r²SCAN run on intermetallic FePd3Al4 (P4/mmm) finished: volume dependence of the magnetic moment, ∂ln m/∂ln V = 3.53, B = 156 GPa
r²SCAN+U+rVV10 shifted to the HSE06 gap run on KTiVBr6 (C2/c) finished: zero-frequency electronic refractive index = 1.87, ε∞ = 3.49, index of refraction n for 589 nm light = 2.00, optical anisotropy Δn in the long-wavelength limit = 0.055, Δn at 589 nm = 0.145, threshold energy for direct absorption of 1 per micrometer = 2.21 eV
rVV10 run on C12H14MnN4O14 (P-1), at a pressure of 0.5 GPa (remark: without LO-TO splitting) finished: highest-frequency Γ mode without LO–TO splitting = 3525 cm^-1
r²SCAN run on hafnium gallium sulfide Hf5Ga3S (P63/mcm) finished: abs(CQ) for S = 5.36 MHz, position of the highest-frequency peak in the sulfur NQR spectrum = 2.68 MHz
r²SCAN+rVV10 run on cadmium zinc selenide CdZnSe2 (R3m) finished: average electron effective mass = 0.12 m_e
r²SCAN run on nickel palladium antimonide NiPd14Sb (Amm2) finished: average volume per atom = 15.1 A^3/atom
r²SCAN run on intermetallic ScZn4Al (C2/m) finished: per-atom electron population of the occupied Sc(3d) states = 2.5, Sc 3d-band center vs. EF (occupied states) = -1.92 eV, per-atom electron population of the occupied Zn(3d) states = 10, Zn 3d-band center vs. EF (occupied states) = -7.73 eV, per-atom electron population of the occupied Al(3p) states = 3.2, Al 3p-band center vs. EF (occupied states) = -3.57 eV
r²SCAN + spin-orbit coupling run on barium magnesium chromium nitride BaMg2CrN4 (Pmn21) finished: hole-band spin splitting = 0.00 meV, spin-splitting energy ΔE (CB) = 0.00 meV
r²SCAN+rVV10 run on AgGaGe2Se6 (Cc) finished: rate of change of the band gap with pressure = -25.4 meV/GPa, computed hydrostatic deformation potential of the gap (dE_g/dlnV) = 0.72 eV, computed dE_g^dir/d ln V = 0.71 eV, B = 28.3 GPa
r²SCAN run on intermetallic ScCoIn (Pnma) finished: K0 = 88 GPa
r²SCAN+rVV10 run on rubidium protactinium plutonium telluride Rb3Pa2PuTe6 (C2/m) finished: N(EF) = 0.41 per eV per atom
r²SCAN + spin-orbit coupling run on potassium phosphide K4P3 (Cmcm) (remark: The undoped crystal's own electrons and holes change the coefficient by 10 μV/K or more up to 10²¹ per cm³ at 300 K, up to 10²¹ at 600 K and up to 10²¹ at 900 K, and the second set's often at heavier doping and lower temperature too. Those values, of which some even have their sign reversed, hang on the overlap, and on giving electrons and holes the same relaxation time. r2SCAN can close a real gap. HSE06 gives these bands no gap) finished: Sa (undoped, 300 K) = -4 uV/K, Sa (undoped, 600 K) = -8 uV/K, Sa (undoped, 900 K) = -11 uV/K, Sb (undoped, 300 K) = -26 uV/K, Sb (undoped, 600 K) = -53 uV/K